First-principles data

At the r2SCAN meta-GGA level, the Al2BaSb2O7(01-12) surface [R32] (outermost layer SbO, subsurface O, from the bulk band edges) shows an E_vac − E_VBM of 6.1 eV.

At the vdW-DF2 level, Lu substituting for Ag in AgBC4N4 [P-43m] (1 in 4) shows a net μ_spin per cell of 2 μ_B.